Am(NO3)(SO4)·3H2O (P2_1/m) by r²SCAN+rVV10 → E_f -1.4 eV atom⁻¹
β-K2SO4-type Tl2SeO4 by revPBE (remark: it relaxed far from the starting structure) → E_f -0.8 eV atom⁻¹; vs expt.: formation enthalpy -151 kcal/mol (298 K)
CuSr3Sb2O9 (C2/m) by r²SCAN+U → E_f -2.3 eV atom⁻¹
ordered Be3Cd0.5Hg0.5S4 (F-43m) by PBEsol → E_f -0.8 eV atom⁻¹